Rh$_{6}$PdPt (P4/mmm) | DFT-r2SCAN | permittivity at 633 nm (ε1): -34 | permittivity at 633 nm (ε2): 30
La$_{2}$IrGa$_{10}$ (I4/mmm) | DFT-r2SCAN | permittivity at 633 nm (ε1): -0.95 | permittivity at 633 nm (ε2): 30
CaCu$_{2}$In$_{9}$ (I4$_{1}$/amd) | DFT-r2SCAN | permittivity at 633 nm (ε1): -28 | permittivity at 633 nm (ε2): 27
ScPt$_{4}$ (Imma) | DFT-r2SCAN | permittivity at 633 nm (ε1): -6.4 | permittivity at 633 nm (ε2): 29
RuRhZnSb (F$\bar{4}$3m) | DFT-r2SCAN | permittivity at 633 nm (ε1): 4.1 | permittivity at 633 nm (ε2): 25
MgPd$_{2}$Sb (P4/mmm) | DFT-r2SCAN | permittivity at 633 nm (ε1): -5.7 | permittivity at 633 nm (ε2): 7.0
Sm$_{3}$Ni$_{6}$Ga$_{2}$ (Im$\bar{3}$m) | DFT-r2SCAN | permittivity at 633 nm (ε1): -15 | permittivity at 633 nm (ε2): 27
ScCuAg (P4/mmm) | DFT-r2SCAN | permittivity at 633 nm (ε1): 5.2 | permittivity at 633 nm (ε2): 16